First-principles data

[mBEEF] Al3PtTa2 in P6_3/mmc, hexagonal: volume of the unit cell = 180.8 Å³, number of atoms in the cell = 12
[r2SCAN] BiCuS2 in P-3m1, trigonal: conventional cell volume = 356.0 Å³, number of atoms in the cell = 16, volume per atom = 22.25 Å³
[PBEsol] RuCuNb2 in P4/mmm: volume of the unit cell (Z = 1) = 60.57 Å³
[GFN1-xTB (tight binding)] PtS2 in P-3m1, trigonal: volume of the unit cell (Z = 1) = 48.50 Å³
[optPBE-vdW] GaNiY in P-6m2, hexagonal: volume of the conventional unit cell (Z = 1) = 56.90 Å³
[r2SCAN] Li8MnO6 in R-3: volume of the unit cell (hexagonal axes) = 355.5 Å³, number of atoms in the cell = 45
[PBEsol] Cu7Ge2 in P-62m, hexagonal: volume of the conventional unit cell (Z = 1) = 111.1 Å³
[PBEsol] AgAsSr in P4/nmm, tetragonal: conventional cell volume = 141.8 Å³, number of formula units Z = 2